{"formula": "Ga-doped Ge with a doping level of 10^20.3 cm⁻³ and a growth temperature of 700 °C", "xc": "VASP (PBEsol with hybrid band edges)", "decimal logarithm of the hole number density per cubic centimetre": 20.30}
{"formula": "Ba2GdUO6", "sg": "Fm-3m, cubic", "xc": "r2SCAN", "remark": "the magnetic order is undecided", "net magnetization [Bohr magnetons per atom]": 0.80}
{"formula": "Na2CoIrS4", "sg": "P-3m1", "case": "(0001) surface, no spin", "xc": "r²SCAN+rVV10", "remark": "may be polar", "surface energy σ [J/m2]": 1.30}
{"formula": "RbI5", "sg": "Cc", "xc": "r²SCAN+rVV10", "net magnetization [Bohr magnetons per atom]": 0.00}
{"formula": "2H-YCuO2", "xc": "PBEsol", "remark": "doubtful", "phonon thermal conductivity along the c-axis at room temperature [W/(m K)]": 19.32}
{"formula": "BaAg2S2", "sg": "P-3m1, trigonal", "xc": "r2SCAN", "clamped-ion dielectric permittivity ε(∞)": 6.42, "lowest optical phonon frequency [cm⁻¹]": 52, "top of the phonon spectrum at Γ with the LO–TO correction applied [cm⁻¹]": 255, "frequency ω for in-phase motion of silver and its periodic copies [cm⁻¹]": 67}
{"formula": "rock-salt titanium monocarbide", "sg": "Fm-3m, cubic", "case": "under biaxial strain of +0.8% in the (110) plane", "xc": "PBEsol", "lowest zone-center optical phonon frequency (negative if imaginary) [cm⁻¹]": 519.2, "electron-phonon coupling constant λ": 0.200, "electron mean free path (EMFP) at room temperature [nm]": 21.21}
{"formula": "Ru2AlSi", "sg": "P4/mmm", "case": "2 + 2 superlattice", "xc": "r2SCAN", "V/N [Å³ per atom]": 12.8}
{"formula": "ThIrAl", "sg": "P-62m", "xc": "r2SCAN", "ξ_clean [nm]": 1645, "London magnetic penetration depth of the defect-free crystal from r2SCAN [nm]": 73, "twice the first moment of the Eliashberg function α²F(ω) in r2SCAN [meV²]": 91, "logarithmic moment ω_log of the Eliashberg spectral function at the r2SCAN level [meV]": 11.0}
{"formula": "CsBiF4", "sg": "Cmc21, orthorhombic", "xc": "rev-vdW-DF2", "calculated band gap Eg [eV]": 3.74}
{"formula": "LiYbCl3", "sg": "Cmcm, orthorhombic", "xc": "HSE06", "calculated min. direct gap [eV]": 3.54}
{"formula": "Rb3AuO2", "sg": "P42/mnm, tetragonal", "xc": "HSE06", "calculated min. direct gap [eV]": 3.41}